Simulation summary

When In6GaAlAs8 (R3m) is calculated with r²SCAN, the lowest zone-centre optic mode frequency (negative when imaginary) is 24.48 cm^-1, the lattice thermal conductivity (κ<sub>xx</sub> + κ<sub>yy</sub> + κ<sub>zz</sub>)/3 at 300 K is 15.02 W/(m K), the lattice thermal conductivity perpendicular to the c axis at 300 K is 16.58 W/(m K), the lattice thermal conductivity in the c direction at 300 K is 11.92 W/(m K) and the directionally averaged lattice thermal conductivity at 300 K without isotope scattering is 15.06 W/(m K). We ran GGA-PBEsol on As<sub>4</sub>Be<sub>2</sub>GeSn (I-4, no. 82) (-1% biaxial strain in the (001) plane) and found that its lowest zone-centre optic mode frequency (negative when imaginary) is 82.15 cm^-1. We ran GGA-PBEsol on HgPbSn<sub>2</sub>Te<sub>4</sub> (P2/m, no. 10) and found that its lowest zone-centre optic mode frequency (negative when imaginary) is 23.88 cm^-1. When Pb<sub>5</sub>S<sub>3</sub>Se<sub>2</sub> (R-3m, no. 166) is calculated with PET-MAD-S 1.6 (machine-learned potential), the lowest zone-centre optic mode frequency (negative when imaginary) is 28.96 cm^-1. We ran GGA-PBEsol on Hg<sub>5</sub>Se<sub>4</sub>Te<sub>2</sub>Zn (P3m1, no. 156) and found that its lowest zone-centre optic mode frequency (negative when imaginary) is 14.88 cm^-1. We ran r²SCAN on InO<sub>12</sub>Sc<sub>7</sub> (Pm, no. 6) and found that its lowest zone-centre optic mode frequency (negative when imaginary) is -34.92 cm^-1, its mean high-frequency relative permittivity is 5.082 and its polarization-averaged long-wavelength refractive index is 2.254. When Ca<sub>2</sub>GeSnZn<sub>2</sub> (P-6m2, no. 187) is calculated with PET-OMat-S (machine-learned potential), the lowest zone-centre optic mode frequency (negative when imaginary) is -63.23 cm^-1. We ran HSE on MgNb<sub>2</sub>O<sub>6</sub> (C2/m, no. 12) and found that its lowest zone-centre optic mode frequency (negative when imaginary) is -113.4 cm^-1. When Li<sub>7</sub>Ni (Fm-3m, no. 225) is calculated with GGA-PBEsol, the lowest zone-centre optic mode frequency (negative when imaginary) is 20.82 cm^-1. When PSeZr (Immm, no. 71) is calculated with GGA-PBEsol, the lowest zone-centre optic mode frequency (negative when imaginary) is 114.7 cm^-1. When CdSiP2 (I-42d) is measured, the refractive index is 3.414 (at 632.8 nm, in the basal plane, 300 K). We ran r²SCAN on CdSiP2 (I-42d) and found that its lowest zone-centre optic mode frequency (negative when imaginary) is 69.37 cm^-1, its mean high-frequency relative permittivity is 9.607 and its polarization-averaged long-wavelength refractive index is 3.100. We ran r²SCAN on MgInGa4S8 (F-43m) and found that its lowest zone-centre optic mode frequency (negative when imaginary) is 69.86 cm^-1. When AlCsSi (P6<sub>3</sub>/mmc, no. 194) is calculated with PET-OMat-S+D3(BJ) (machine-learned potential), the lowest zone-centre optic mode frequency (negative when imaginary) is 35.23 cm^-1. When Ga5NAs4 (Imm2) is calculated with PET-OMat-S (machine-learned potential), the lowest zone-centre optic mode frequency (negative when imaginary) is 60.27 cm^-1. We ran GGA-PBEsol on Ga3AlAsSb3 (Pmm2) (-1.2% biaxial strain in the (100) plane) and found that its lowest zone-centre optic mode frequency (negative when imaginary) is 48.44 cm^-1. When CsNa2Bi (Pmmn) (-1% uniaxial strain along [010]) is calculated with HSE, the lowest zone-centre optic mode frequency (negative when imaginary) is 37.04 cm^-1. We ran LDA on CGe<sub>3</sub>Pb<sub>2</sub>Sn<sub>2</sub> (Pmm2, no. 25) and found that its lowest zone-centre optic mode frequency (negative when imaginary) is 36.20 cm^-1. We ran EAM (force field) on 2H-Au (+1% uniaxial strain along [11-20]) and found that its lowest zone-centre optic mode frequency (negative when imaginary) is 49.72 cm^-1. When Cs2LiAuF6 (I4/mmm) is calculated with r²SCAN+D3(BJ), the lowest zone-centre optic mode frequency (negative when imaginary) is 63.39 cm^-1, the mean high-frequency relative permittivity is 2.616, the polarization-averaged long-wavelength refractive index is 1.618 and the optical birefringence (extraordinary minus ordinary) is -0.114. We ran rVV10 on BiSF (P3m1) and found that its lowest zone-centre optic mode frequency (negative when imaginary) is 120.9 cm^-1. When Ba2Pt4Sn3Bi (P-4m2) is calculated with GGA-PBEsol, the lowest zone-centre optic mode frequency (negative when imaginary) is -48.85 cm^-1. When YScO4 (Cm) (at 9 GPa) is calculated with PET-OMAD-S (machine-learned potential), the lowest zone-centre optic mode frequency (negative when imaginary) is 168.3 cm^-1. We ran HSE on CuMgO2 (No. 67) (-1.5% uniaxial strain along [010]) and found that its lowest zone-centre optic mode frequency (negative when imaginary) is -77.50 cm^-1. We ran MACE-MPA-0 (machine-learned potential) on Al<sub>3</sub>FePd<sub>2</sub> (P4/mmm, no. 123) and found that its lowest zone-centre optic mode frequency (negative when imaginary) is 85.24 cm^-1. We ran HISS on L21 Ru<sub>2</sub>SnZr (-0.5% biaxial strain in the (001) plane) and found that its lowest zone-centre optic mode frequency (negative when imaginary) is 195.6 cm^-1. When tau-AlMn (P4/mmm, no. 123) (-0.5% uniaxial strain along [100]) is calculated with BEEF-vdW, the lowest zone-centre optic mode frequency (negative when imaginary) is 282.8 cm^-1. We ran r²SCAN on delafossite CuInO2 (R-3m) (+0.5% uniaxial strain along [0001]) and found that its lowest zone-centre optic mode frequency (negative when imaginary) is 122.4 cm^-1, its lattice thermal conductivity (κ<sub>xx</sub> + κ<sub>yy</sub> + κ<sub>zz</sub>)/3 at 300 K is 31.55 W/(m K), its lattice thermal conductivity perpendicular to the c axis at 300 K is 26.47 W/(m K), its lattice thermal conductivity in the c direction at 300 K is 41.70 W/(m K) and its directionally averaged lattice thermal conductivity at 300 K without isotope scattering is 32.31 W/(m K). When Au<sub>2</sub>SrZn<sub>2</sub> (P4/nmm, no. 129) is calculated with MACE-MPA-0 (machine-learned potential), the lowest zone-centre optic mode frequency (negative when imaginary) is 20.28 cm^-1. When YTi2Ru3 (P4/mmm) is calculated with PET-OMat-S (machine-learned potential), the lowest zone-centre optic mode frequency (negative when imaginary) is 85.70 cm^-1. When Ca<sub>2</sub>N<sub>2</sub>S (C2/c, no. 15) (-0.8% uniaxial strain along [010]) is calculated with SevenNet-l3i5 (machine-learned potential), the lowest zone-centre optic mode frequency (negative when imaginary) is 107.7 cm^-1. When RhTeY (F-43m, no. 216) is calculated with r²SCAN, the lowest zone-centre optic mode frequency (negative when imaginary) is 136.0 cm^-1, the lattice thermal conductivity (κ<sub>xx</sub> + κ<sub>yy</sub> + κ<sub>zz</sub>)/3 at 300 K is 6.991 W/(m K) and the directionally averaged lattice thermal conductivity at 300 K without isotope scattering is 7.101 W/(m K). When HfPt<sub>2</sub>Si<sub>2</sub> (I4/mmm, no. 139) is calculated with GGA-PBEsol, the lowest zone-centre optic mode frequency (negative when imaginary) is -70.15 cm^-1.